Simulation summary

Task: estimate the r2SCAN+rVV10 result for Na6O2IBr (Fm-3m).
Answer: conventional cell volume (40 atoms) 763.6 Å³

Task: estimate the r2SCAN+rVV10 result for Si3O6I (R-3m).
Answer: conventional cell volume (hexagonal axes, Z = 6) 1018 Å³

Q: What does MACE-MPA-0+D3(BJ) (machine-learned potential) give for CaSnO3 (calcium tin oxide) (Imma)?
A: The conventional cell volume is 254.4 Å³ and the number of atoms in the cell is 20.

Q: What does GGA-PBEsol give for Pt3Ag (Pmm2)?
A: The conventional cell volume is 61.51 Å³ and the number of formula units Z is 1.